Simulation summary

compound; space group; functional; unit cell volume [Å³]; number of atoms in the cell; volume per atom [Å³]
tetragonal BiNdLaO2; #123; DFT (PBEsol); 220.4; 10; 22.04